compound, symmetry, case, method, surface ionization potential [eV]
paracostibite CoSbS, -, "(001)-oriented surface, terminated by Sb over Co, from the bulk band edges", DFT-r2SCAN, 5.2
wurtzite BeSe, -, (11-20)-oriented surface, r2SCAN+rVV10, 6.2
KLi2BO3, Pnma, "(100)-oriented surface, terminated by K over O, from the bulk band edges", DFT-HSE06, 5.4
Ba3Y4O9, R32, "(0001) surface, ending in Y over 3 O, from the bulk band edges", DFT-HSE06, 2.8